{"formula": "ZnMnTe2", "sg": "P-4m2", "case": "temperature: 300", "xc": "Boltzmann equation in the hybrid HSE06", "mean width of the phonons, as a share of their frequency, at 300 K by the Boltzmann equation in HSE06 [%]": 1.10, "share of the lattice thermal conductivity that is tunnelling between modes at 300 K by the Boltzmann equation in HSE06 [%]": 0.00}